First-principles data

niobium tetratelluride (space group No. 124) / r²SCAN+SOC (remark: The undoped crystal's own electrons and holes change the coefficient by 10 μV/K or more up to 10²¹ per cm³ at 300 K, up to 10²¹ at 600 K and up to 10²¹ at 900 K, and the second set's often at heavier doping and lower temperature too. Those values, of which some even have their sign reversed, hang on the overlap, and on giving electrons and holes the same relaxation time. r2SCAN can close a real gap. HSE06 gives these bands no gap) / equilibrium electron-hole pair density of the undoped crystal at 300 K 1e+21 cm^-3 / equilibrium electron-hole pair density of the undoped crystal at 600 K 1.1e+21 cm^-3 / equilibrium electron-hole pair density of the undoped crystal at 900 K 1.1e+21 cm^-3
BaMg5As4 (space group P-3m1), K on Ba's site / r²SCAN with HSE06 band edges / (0/−1) CTL above the VBM 0.01 eV / (0/−1) CTL below the CBM 1.37 eV
Ni3GaTe2 (nickel gallium telluride) (space group No. 194) / r²SCAN+rVV10 / N_3d(E_F) of Ni in states/(eV·Ni atom) 0.73 / N_4s(E_F) of Ga in states/(eV·Ga atom) 0.058 / N_4p(E_F) of Ga in states/(eV·Ga atom) 0.16 / N_5s(E_F) of Te in states/(eV·Te atom) 0.017 / N_5p(E_F) of Te in states/(eV·Te atom) 0.55
RbYO2 (rubidium yttrium oxide) (space group No. 166) / r2SCAN / energy above the hull (EAH) 0.0 meV atom⁻¹ / E_coh 5.59 eV per atom / mass density 5.02 g cm⁻³
Mg2ZnCrN4 (space group I-42m) / r²SCAN+SOC (remark: The undoped crystal's own electrons and holes change the coefficient by 10 μV/K or more up to 10¹⁹ per cm³ at 900 K, and the second set's often at heavier doping and lower temperature too. Those values hang on the gap, and on giving electrons and holes the same relaxation time. r2SCAN usually makes a gap too narrow. HSE06 gives these bands a gap of 1.91 eV) / intrinsic σ/τ along the a axis at 600 K 0.00066 ×10¹⁸ per Ω m s / intrinsic σ/τ along the a axis at 900 K 0.036 ×10¹⁸ per Ω m s / relaxation-time-normalized electrical conductivity of the undoped crystal parallel to the c axis at 600 K 8.4e-05 ×10¹⁸ per Ω m s / relaxation-time-normalized electrical conductivity of the undoped crystal parallel to the c axis at 900 K 0.0036 ×10¹⁸ per Ω m s
KBiCu2F8 (potassium bismuth copper fluoride) (space group No. 97) / HSE06 / highest Cu on-site moment magnitude within atom-centered spheres 0.81 Bohr magnetons
Ag3PSe4(100) surface (space group No. 31), 7.8 Å thick / LDA / surface electron affinity χ 4.43 eV
MgZn2O3 (magnesium zinc oxide) (space group No. 164) / r²SCAN shifted to the HSE06 gap / static refractive index n(0) 1.92 / optical dielectric constant 3.70 / refractive index at a wavelength of 589 nm 1.96 / long-wavelength birefringence 0.002 / refractive-index anisotropy at 589 nm 0.002 / constringence 39
Ca2S (calcium sulfide) (space group No. 166) / r²SCAN+rVV10 / ΔE_f -1.60 eV per atom
KNa4FeO4 (potassium sodium iron oxide) (space group No. 61) / HSE06 / calculated min. direct gap 3.59 eV
La2Zr2O7 (space group Fd-3m), neutral O vacancy, O-rich / r2SCAN / formation enthalpy 6.60 eV
AgCrSnS4 (silver chromium tin sulfide) (space group No. 74), (110) surface, a half-occupied layer of Ag termination above S / r2SCAN / filled surface-state position with respect to the VB maximum 0.26 eV / azimuthally averaged tensile surface stress 1.0 N/m